DFT results

- rock salt indium(III) arsenide (Fm-3m): GFN1-xTB (tight binding) unit cell volume (8 atoms) 155.5 Å³
- rhombohedral antimony(III) selenide (R-3m): DFT-LDA unit cell volume (hexagonal axes, 15 atoms) 379.1 Å³, volume per atom 25.27 Å³